DFT results

Task: estimate the DFT (r2SCAN) result for Au₅Sr in P6/mmm, hexagonal.
Answer: volume of the conventional unit cell (6 atoms) 127.9 Å³

Q: What does DFT (r2SCAN) give for SnAuMnNbSi in P2₁/m, monoclinic?
A: The volume of the conventional unit cell (Z = 2) is 173.8 Å³ and the volume per atom is 17.38 Å³.

Q: What does vdW-DF2 give for carbon (C) in R3̄m, rhombohedral?
A: The volume of the conventional unit cell (hexagonal axes, 12 atoms) is 108.6 Å³.

Task: estimate the DFT (r2SCAN) result for SnGe₃Te₄ in R3̄m, rhombohedral.
Answer: volume of the conventional unit cell (hexagonal axes) 672.4 Å³, number of formula units Z 3 and volume per atom 28.01 Å³

Q: What does PET-OMat-S (machine-learned potential) give for AlZnRh₄Sc₂ in R3̄m, rhombohedral?
A: The volume of the conventional unit cell (hexagonal axes, Z = 3) is 363.7 Å³.

Task: estimate the HSE06+D3 result for Cd₂HgTe₃ in Cc, monoclinic.
Answer: volume of the conventional unit cell 803.0 Å³ and number of atoms in the cell 24

Q: What does DFT (r2SCAN) give for BaMn2Sb2 in I4/mmm?
A: The volume of the conventional unit cell (10 atoms) is 281.7 Å³.

Q: What does DFT (r2SCAN) give for Hf4SeS in P4mm?
A: The volume of the conventional unit cell is 120.0 Å³ and the number of formula units Z is 1.